First-principles data

compound & symmetry & method & result \\
\hline
Ba(BrO3)2 & C2/c & DFT-r2SCAN & rms displacement at 298 K (Ba, a) 0.104 Å; rms displacement at 298 K (Ba, b) 0.121 Å; rms displacement at 298 K (Ba, c) 0.105 Å; rms displacement at 298 K (Br, a) 0.106 Å; rms displacement at 298 K (Br, b) 0.132 Å; rms displacement at 298 K (Br, c) 0.113 Å \\
Zr5Ni4Al & P4/m & DFT-r2SCAN & rms displacement at 298 K (Zr, c) 0.074 Å; rms displacement at 298 K (Zr, perpendicular to c) 0.086 Å; rms displacement at 298 K (Ni, c) 0.116 Å; rms displacement at 298 K (Ni, perpendicular to c) 0.084 Å; rms displacement at 298 K (Al, c) 0.096 Å; rms displacement at 298 K (Al, perpendicular to c) 0.083 Å \\
magnesium orthosilicate & Fddd, no. 70 & DFT-r2SCAN & rms displacement at 298 K (Mg, a) 0.113 Å; rms displacement at 298 K (Mg, b) 0.087 Å; rms displacement at 298 K (Mg, c) 0.079 Å; rms displacement at 298 K (Si, a) 0.065 Å; rms displacement at 298 K (Si, b) 0.059 Å; rms displacement at 298 K (Si, c) 0.062 Å \\
SnLa2O2S3 & Pnma, no. 62 & DFT-r2SCAN & rms displacement at 298 K (O, a) 0.082 Å; rms displacement at 298 K (O, b) 0.094 Å; rms displacement at 298 K (O, c) 0.081 Å; rms displacement at 298 K (S, a) 0.104 Å; rms displacement at 298 K (S, b) 0.140 Å; rms displacement at 298 K (S, c) 0.107 Å \\